DFT results

## CoNi12Ga3 in P4/mmm
r2SCAN meta-GGA results
plasma frequency: 3.78 eV
root-mean-square Fermi velocity: 3.31 ×10⁵ m/s
ρ0λ product: 13.6 ×10⁻¹⁶ Ω m²
lowest Drude plasma frequency: 3.08 eV
maximum Drude plasma frequency: 4.08 eV
ρ0λ along the best axis: 11.6 ×10⁻¹⁶ Ω m²

## TiInAg3Se4 in P-43m, cubic, neutral silver vacancy defect, 36-atom host supercell, chemical potentials taken from the elemental phases
DFT (PBEsol) results
formation energy E_f: 0.95 eV